Calculated properties

Compound & Space group & Functional & Result \\
\hline
Na3Pr2YO6 & Fddd & r²SCAN+rVV10 & unit cell volume 1423 Å³; number of formula units Z 8 \\
Sc3AlB4N2 & R-3m & r2SCAN & unit cell volume (hexagonal axes) 298.5 Å³; number of formula units Z 3 \\
CoPSe & P2_1/c & PET-OMat-S (machine-learned potential) & volume of the conventional unit cell 180.7 Å³; number of atoms in the cell 12 \\
Ni3In2Bi & P-6m2 & r2SCAN & volume of the conventional unit cell 107.0 Å³; number of formula units Z 1 \\
Ti2V2O7 & C2/m & r²SCAN+U & conventional cell volume 266.6 Å³; number of formula units Z 2 \\
Ge2MoO6 & Pbcn & r2SCAN & cell volume 351.0 Å³; number of atoms in the cell 36; volume per atom 9.750 Å³ \\
Ti2NbC3 & Pnma & r2SCAN & unit cell volume (Z = 4) 252.7 Å³ \\
LuCoGe2 & Cmcm & r2SCAN & unit cell volume 270.2 Å³; number of formula units Z 4; volume per atom 16.89 Å³ \\
Ni2TeS & P-6m2 & r²SCAN+rVV10 & volume of the unit cell (4 atoms) 66.04 Å³ \\
SrSnAs & Cmcm & PBEsol & volume of the conventional unit cell (Z = 4) 339.1 Å³ \\
Ba2Ni5Ge4 & C2/m & r2SCAN & cell volume V 420.9 Å³; number of atoms in the cell 22; volume per atom 19.13 Å³ \\
K2SnH2S3 & Cm & r²SCAN+rVV10 & cell volume V (Z = 2) 364.0 Å³ \\
Co7Sn4 & P-6m2 & PBE & volume of the conventional unit cell 161.9 Å³; number of formula units Z 1 \\
Ba2Cu6Ga11 & R-3m & r2SCAN & volume of the conventional unit cell (hexagonal axes, 57 atoms) 998.6 Å³; volume per atom 17.52 Å³ \\
Ni6SnAs & P4/mmm & PBEsol & cell volume 93.91 Å³; number of formula units Z 1 \\
AgRuTe4 & P2/m & r2SCAN & volume of the conventional unit cell 163.1 Å³; number of formula units Z 1 \\
CsNaBr2 & P4/nmm & HSE06 & unit cell volume 316.3 Å³; number of formula units Z 2; volume per atom 39.54 Å³ \\
Sn8TeS7 & R3 & r²SCAN+rVV10 & unit-cell volume (hexagonal axes) 1284 Å³; number of formula units Z 3 \\
KFe2Ni2As4 & Pmma & r2SCAN & volume of the conventional unit cell (Z = 2) 412.7 Å³ \\
Ca2CuIn & P4/mmm & PBEsol & volume of the unit cell 97.28 Å³; number of formula units Z 1 \\
CaGaB2O5(OH) & Pna2_1 & r2SCAN & unit cell volume 471.7 Å³; number of atoms in the cell 44 \\
T′-La2CuO4 & I4/mmm & WC & cell volume V (Z = 2) 197.2 Å³ \\
Rb2TaBr6 & Fm-3m & LDA & cell volume V (Z = 4) 1036 Å³ \\
IrRhGe4 & P4/mmm & r2SCAN & unit cell volume (6 atoms) 102.8 Å³ \\
CdIn2GeN4 & I-42m & HSE06 & cell volume V (Z = 2) 228.1 Å³ \\
Tl3AsO3 & R3m & r2SCAN & unit-cell volume (hexagonal axes) 441.6 Å³; number of atoms in the cell 21 \\
Sn2CuTe2F2 & P-4m2 & HSE06 & unit cell volume (Z = 1) 152.3 Å³ \\
wurtzite GaAs & - & r²SCAN+rVV10 & unit-cell volume (4 atoms) 90.00 Å³ \\
MgZrSi2O7 & C2 & r2SCAN & cell volume V (22 atoms) 252.4 Å³ \\
alpha′-NaV2O5 & - & MACE-MPA-0 (machine-learned potential) & conventional cell volume 215.2 Å³; number of formula units Z 2; volume per atom 13.45 Å³ \\
Ba3Al2Zn & P4/mmm & HSE06 & unit cell volume (6 atoms) 213.6 Å³ \\
URu2Sn & Fm-3m & PBE & conventional cell volume (16 atoms) 293.8 Å³ \\